compound & symmetry & functional & elastic stiffness c66 [GPa] & experiment \\
\hline
hcp Zn & #194 & DFT-LDA & 73.1 & C66 67 GPa (hcp, single crystal, from (c11-c12)/2) \\